Simulation summary

## cubic YbCd (No. 221)
r2SCAN results
average on-site force constant of Yb: 63 N/m
average on-site force constant of Cd: 45 N/m

## tetragonal ordered Ba0.5Sr0.5TiO3(211) surface (No. 123)
r²SCAN+rVV10 results
surface energy per unit area: 1.49 J/m^2

## R-3c FeBO3(10-11) on R-3c Al2O3(01-12), fit 2
r²SCAN+rVV10 results
work of separation: 1.45 J/m^2
shortest film–substrate distance: 1.85 Å
interface dipole potential: 0.513 eV

## monoclinic Ti3Pt4Zn2 (No. 12)
r2SCAN results
real part of the dielectric function at 633 nm: 0.65
ε2 at 633 nm: 20

## hexagonal SnNb3S6 (No. 182)
r²SCAN with spin–orbit coupling results
remark: The undoped crystal's own electrons and holes change the coefficient by 10 μV/K or more up to 10²¹ per cm³ at 300 K, up to 10²¹ at 600 K and up to 10²¹ at 900 K, and the second set's often at heavier doping and lower temperature too. Those values hang on the overlap, and on giving electrons and holes the same relaxation time. r2SCAN can close a real gap. HSE06 gives these bands no gap
undoped Seebeck coefficient at room temperature: 14 uV/K
undoped Seebeck coefficient at 600 K: 28 uV/K
undoped Seebeck coefficient at 900 K: 39 uV/K

## orthorhombic BaLaAuSeS2 (No. 63)
r²SCAN+rVV10 and r²SCAN results
electron polaron coupling constant α: 2.13
electron polaron binding energy: 52 meV
electron polaron mass: 1.2 mₑ
dimensionless Fröhlich hole–phonon coupling constant: 2.16
polaron binding energy Ep (holes): 52 meV
m* (hole polaron): 1.2 mₑ

## monoclinic Sm2SCl4 (No. 15), holes in the valence band
HSE06 results
peak relaxation-time-normalized power factor at room temperature: 14 ×10¹⁰ W/(m K² s)
peak relaxation-time-normalized power factor at 600 K: 19 ×10¹⁰ W/(m K² s)
peak relaxation-time-normalized power factor at 900 K: 21 ×10¹⁰ W/(m K² s)

## rhombohedral FrRb3Au4 (No. 166)
r2SCAN results
per-atom electron population of the occupied Rb(4p) states: 6.0
DOS-weighted average of E − E_VBM over occupied Rb 4p states: -11.52 eV
per-atom electron population of the occupied Au(5d) states: 9.9
DOS-weighted average of E − E_VBM over occupied Au 5d states: -2.59 eV

## orthorhombic CeEuAgTe2Se (No. 63)
r²SCAN+rVV10 results
ΔHf: -1.52 eV atom⁻¹

## tetragonal La2CrNi3As4 (No. 115)
r2SCAN results
net magnetization: 0.37 Bohr magnetons per atom

## triclinic C10H6S2 (No. 2), same cell size and shape as C10H6Se2
r²SCAN+D3(BJ) results
effective mass of electrons: 1.75 mₑ

## trigonal MgTiPd2Ga2 (No. 164)
r2SCAN results
L* value: 77
a*: 3
CIE 1976 b* coordinate: 5
C*ab: 6